We ran r2SCAN+rVV10 on orthorhombic Y3GaO (Pnma, No. 62) and found that its unit cell volume (Z = 4) is 416.6 Å³.
When tetragonal SrCu4P3 (P4/mmm, No. 123) is calculated with r²SCAN, the unit cell volume (8 atoms) is 122.6 Å³.
We ran HSE03+SOC on monoclinic BaAu2Bi2 (P21/m, No. 11) and found that its unit cell volume (10 atoms) is 289.9 Å³.
When trigonal Y2Ga3AlN6 (P3m1, No. 156) is calculated with PET-OMat-S (machine-learned potential), the unit cell volume (12 atoms) is 134.2 Å³.
We ran PBEsol on V6NiP (Pm-3) and found that its unit cell volume (Z = 1) is 97.27 Å³ and its volume per atom is 12.16 Å³.
When LiF (Fm-3m) is calculated with PBEsol, the unit cell volume is 64.14 Å³ and the number of atoms in the cell is 8.
When rhombohedral BaHfAs2 (R-3m, No. 166) is calculated with LDA, the unit cell volume (hexagonal axes) is 300.2 Å³, the number of formula units Z is 3 and the volume per atom is 25.02 Å³.
We ran r2SCAN+rVV10 on orthorhombic RbCeAgSe3 (Cmcm, No. 63) and found that its unit cell volume is 685.9 Å³, its number of formula units Z is 4 and its volume per atom is 28.58 Å³.
We ran r2SCAN+rVV10 on monoclinic PbIr2Se4 (C2/m, No. 12) and found that its unit cell volume is 335.4 Å³ and its number of formula units Z is 2.
We ran PET-OMAD-S (machine-learned potential) on monoclinic ordered Cd0.75Zn0.25Se (C2/m, No. 12) and found that its unit cell volume is 341.0 Å³, its number of atoms in the cell is 16 and its volume per atom is 21.32 Å³.
We ran MACE-MPA-0 (machine-learned potential) on trigonal HfNbN2 (P3m1, No. 156) (remark: doubtful: it relaxed to a cell whose proportions differ from the given one's by over 8%) and found that its unit cell volume is 54.88 Å³ and its number of atoms in the cell is 4.
We ran PBEsol on RbAu3BrICl2 (P4/mmm) and found that its unit cell volume (Z = 1) is 215.1 Å³.
We ran LDA on cubic RbBaZrNbO6 (F-43m, No. 216) and found that its unit cell volume is 541.2 Å³ and its number of formula units Z is 4.
We ran PBE on orthorhombic PtAgSnSb (Pmn21, No. 31) and found that its unit cell volume is 173.5 Å³, its number of formula units Z is 2 and its volume per atom is 21.69 Å³.
We ran PBEsol+SOC on tetragonal CdPb2SeTe2 (I-4m2, No. 119) and found that its unit cell volume is 475.7 Å³ and its number of atoms in the cell is 12.
When rhombohedral Li3Cr3NiO8 (R-3m, No. 166) is calculated with PBE+U, the unit cell volume (hexagonal axes) is 431.6 Å³ and the number of atoms in the cell is 45.
When pyrite-type MgSe2 (Pa-3) is calculated with r2SCAN+rVV10, the unit cell volume is 267.4 Å³ and the number of atoms in the cell is 12.
When Sc2SnSe2S2 (Cm) is calculated with r2SCAN+SOC, the unit cell volume (Z = 2) is 349.5 Å³.
We ran r2SCANh on triclinic Cs7CaTe5F23 (P-1, No. 2) and found that its unit cell volume (36 atoms) is 842.0 Å³.
When monoclinic Zr2N2O (C2/m, No. 12) is calculated with PBEsol, the unit cell volume is 358.9 Å³, the number of formula units Z is 6 and the volume per atom is 11.96 Å³.
We ran r²SCAN on tetragonal MnFeCo2 (P4/nmm, No. 129) and found that its unit cell volume is 94.16 Å³, its number of formula units Z is 2 and its volume per atom is 11.77 Å³.
When Dy5Si3B (P63/mcm) is calculated with r²SCAN, the unit cell volume is 400.0 Å³ and the number of atoms in the cell is 18.
We ran PBEsol on TaMo (R-3m) and found that its unit cell volume (hexagonal axes) is 101.2 Å³ and its number of atoms in the cell is 6.
We ran WC on CdMgZn2Se4 (P-42m) and found that its unit cell volume (8 atoms) is 202.8 Å³.